DFT results

BiZrIrO6 (P-31c)
functional: DFT (r2SCAN)
elastic modulus c11: 241 GPa
elastic modulus c12: 120 GPa
elastic modulus c13: 108 GPa
elastic modulus c33: 147 GPa
elastic modulus c44: 67.8 GPa
elastic modulus c15: 12.3 GPa

Mg6PdAu5 (Immm, No. 71)
functional: DFT (r2SCAN)
elastic modulus c11: 158 GPa
elastic modulus c12: 85.5 GPa
elastic modulus c13: 42.5 GPa
elastic modulus c22: 114 GPa
elastic modulus c23: 84.0 GPa
elastic modulus c33: 157 GPa

Rh8Zn (I4/mmm)
functional: DFT (r2SCAN)
elastic modulus c11: 415 GPa
elastic modulus c12: 134 GPa
elastic modulus c13: 183 GPa
elastic modulus c33: 374 GPa
elastic modulus c44: 147 GPa
elastic modulus c66: 86.1 GPa

Mn3O4F2 (P-1, No. 2)
functional: r2SCAN+U
elastic modulus c45: 19.1 GPa
elastic modulus c46: 2.9 GPa
elastic modulus c56: 27.5 GPa

Pr2Cu2Cd (C2/m)
functional: DFT (r2SCAN)
elastic modulus c44: 19.2 GPa
elastic modulus c55: 26.0 GPa
elastic modulus c66: 25.9 GPa
elastic modulus c15: -0.7 GPa
elastic modulus c25: -0.3 GPa
elastic modulus c35: 0.1 GPa

MgRhIr2 (Imm2, No. 44)
functional: DFT (r2SCAN)
elastic modulus c11: 469 GPa
elastic modulus c12: 118 GPa
elastic modulus c13: 164 GPa
elastic modulus c22: 452 GPa
elastic modulus c23: 162 GPa
elastic modulus c33: 441 GPa

Pt2CuAg (R-3m, No. 166)
functional: DFT (r2SCAN)
elastic modulus c11: 338 GPa
elastic modulus c12: 141 GPa
elastic modulus c13: 130 GPa
elastic modulus c33: 294 GPa
elastic modulus c44: 43.0 GPa
elastic modulus c14: 18.1 GPa

As2SeS2 (R-3m)
functional: r2SCAN+rVV10
elastic modulus c11: 121 GPa
elastic modulus c12: 38.3 GPa
elastic modulus c13: 17.5 GPa
elastic modulus c33: 39.9 GPa
elastic modulus c44: 17.4 GPa
elastic modulus c14: -6.9 GPa

Ga7Al5 (C2/m)
functional: DFT (r2SCAN)
elastic modulus c11: 91.5 GPa
elastic modulus c12: 64.9 GPa
elastic modulus c13: 59.4 GPa
elastic modulus c22: 86.2 GPa
elastic modulus c23: 55.3 GPa
elastic modulus c33: 92.0 GPa

La2IrZn2 (C2/m)
functional: DFT (r2SCAN)
elastic modulus c44: 28.8 GPa
elastic modulus c55: 20.8 GPa
elastic modulus c66: 18.7 GPa
elastic modulus c15: 5.3 GPa
elastic modulus c25: 3.3 GPa
elastic modulus c35: 8.5 GPa

Sr2InSn (P2_1/m, No. 11)
functional: DFT (r2SCAN)
elastic modulus c46: 2.5 GPa

NASICON-type Na3Sc2(PO4)3 (Cc, No. 9)
functional: DFT (r2SCAN)
elastic modulus c11: 158 GPa
elastic modulus c12: 59.5 GPa
elastic modulus c13: 64.3 GPa
elastic modulus c22: 179 GPa
elastic modulus c23: 62.0 GPa
elastic modulus c33: 105 GPa